| compound | space group | method | result |
|---|---|---|---|
| Mg3Ga11 | Immm, orthorhombic | r²SCAN | unit cell volume (28 atoms) 515.8 Å³; volume per atom 18.42 Å³ |
| AcTiO3 | Pnma | r²SCAN | unit cell volume 258.4 Å³; number of atoms in the cell 20 |
| HfTa2Mo | P4/mmm, tetragonal | r²SCAN | unit cell volume (Z = 1) 73.36 Å³ |
| LaRu2P2 | I4/mmm, tetragonal | r²SCAN | unit cell volume (Z = 2) 177.9 Å³; volume per atom 17.79 Å³ |
| CsZn2 | Imma | PBEsol | unit cell volume (Z = 4) 431.2 Å³ |
| rock-salt TiN | Fm-3m | PBEsol | unit cell volume 74.29 Å³; number of formula units Z 4 |
| TiZr3Co4 | Pmmm | vdW-DF3-opt2 | unit cell volume (8 atoms) 118.9 Å³ |
| TaRhZn | P4/nmm, tetragonal | r²SCAN | unit cell volume (Z = 4) 180.6 Å³ |